{"compound": "Cl5Sb", "space_group": "P63/mmc", "method": "HSEsol", "magnetic moment [μB per formula unit]": 0.00}
{"compound": "PrPtPdIn", "space_group": "P63mc", "method": "r2SCAN+SOC", "remark": "another spin order may be lower", "total magnetic moment [μB per formula unit]": 2.32}